DFT results

## tetragonal Cs$_5$PTe (space group P4/mmm, tetragonal)
r2SCAN+rVV10 results
electrons per atom (filled shells, Te 5p): 5.3
band centre from the valence band top (filled shells, Te 5p): -2.31 eV

## orthorhombic Ir$_4$La$_3$Si$_4$ (space group Immm, orthorhombic)
r²SCAN results
electrons per atom (filled shells, La 5d): 2.1
band centre from the Fermi level (filled shells, La 5d): -2.96 eV
electrons per atom (filled shells, La 4f): 0.2
band centre from the Fermi level (filled shells, La 4f): -2.05 eV
electrons per atom (filled shells, Ir 5d): 8.1
band centre from the Fermi level (filled shells, Ir 5d): -3.14 eV

## orthorhombic SnZnP$_{14}$ (space group Pnma, orthorhombic)
r²SCAN results
electrons per atom (filled shells, Zn 3d): 10
band centre from the valence band top (filled shells, Zn 3d): -6.98 eV
electrons per atom (filled shells, Sn 5s): 1.8
band centre from the valence band top (filled shells, Sn 5s): -5.44 eV
electrons per atom (filled shells, Sn 5p): 1.9
band centre from the valence band top (filled shells, Sn 5p): -2.94 eV

## TiTaSe4 (space group C2/m)
r2SCAN+rVV10 results
electrons per atom (filled shells, Ti 3d): 2.7
band centre from the Fermi level (filled shells, Ti 3d): -3.01 eV
electrons per atom (filled shells, Ta 5d): 3.8
electrons per atom (filled shells, Se 4p): 4.4
band centre from the Fermi level (filled shells, Se 4p): -3.49 eV